| Formula | Symmetry | Theory | Result |
|---|---|---|---|
| IrMg2 | I4/mmm | r²SCAN | closest Mg–Ir contact distance 2.68 Å |
| BF4ISn | C2/m | r2SCAN+rVV10 | closest B–F contact distance 1.36 Å; closest Sn–F contact distance 2.42 Å; closest Sn–I contact distance 2.92 Å |